## LaPd2ZnHg (F222)
PBEsol results
cell volume (20 atoms): 403.4 Å³